Calculated properties

r²SCAN predicts that AgGe2AsS6 [C2/c] has an average volume per atom of 22.4 Å³ per atom.

r²SCAN predicts that Tl2Ge2O7 [Imma] has a B0 of 193 GPa.

WC gives TaCu [P4/mmm] a bulk resistivity × MFP, basal plane of 4.834 10⁻¹⁶ Ω m² and a ρ0λ along c of 14.25 10⁻¹⁶ Ω m².

HSE06 predicts that Zn vacancy in CdZn4Se5 [I-4m2] (site 4e at 0 0 0.39) (remark: further charges may be stable) has a (+2/0) defect level above the top of the valence band of 0.34 eV, a (+2/0) defect level below the bottom of the conduction band of 1.77 eV, a (0/−2) defect level above the top of the valence band of 0.66 eV and a (0/−2) defect level below the bottom of the conduction band of 1.45 eV.

r²SCAN gives Ba2SnOF6 [Cc] a tin electric field gradient (Vzz) of -21.1 ×10²¹ V/m², an EFG asymmetry parameter η at the Sn site of 0.12, an oxygen electric field gradient (Vzz) of 10.0 ×10²¹ V/m², an EFG asymmetry parameter η at the O site of 0.52, a size of the O NMR quadrupolar coupling CQ of 6.21 MHz and a highest O NQR frequency of 1.78 MHz.

r²SCAN gives TiNi9In2 [#123] an unscreened free-carrier plasma energy ħω_p of 2.99 eV, a smallest principal Drude plasma energy ħω_p of 2.63 eV, a lowest plasmon frequency of 13.03 eV, a plasmonic figure of merit −ε′/ε″ at 633 nm of 0.54, an αs (opaque sample) of 34 % and a luminous transmittance of a 10 nm thick film of 20 %.

r²SCAN and r²SCAN+rVV10 predicts that Ba4OCl6 [#186] has a refractive index for light polarized perpendicular to the c axis of 1.731 and a refractive index for polarisation parallel to the c-axis of 1.735.

r²SCAN predicts that ZrCu2Zn10 [#69] has a formation energy of -0.18 eV/atom.

HSE06 predicts that CsBS2 [#71] has a theoretical smallest valence-to-conduction band separation at the same k-point of 3.86 eV and a theoretical band gap in the presence of spin-orbit coupling of 3.70 eV.

r²SCAN predicts that Sr5(BO3)3Cl [#20] (remark: signs depend on the cell's orientation) has a linear electro-optic coefficient r41 of 0.26 pm/V, a linear electro-optic coefficient r52 of 0.15 pm/V and a linear electro-optic coefficient r63 of 0.08 pm/V.

PET-OMat-S (machine-learned potential) gives NbAlCo4 [#216] a B0 of 205 GPa.

r²SCAN+rVV10 predicts that LiBH4·H2O [#14] has an electron m* at 11° relative to the c axis of 0.61 m_0, an effective electron mass at 11° to the a* axis of 0.67 m_0 and an effective mass of electrons along the crystallographic b axis of 0.71 m_0.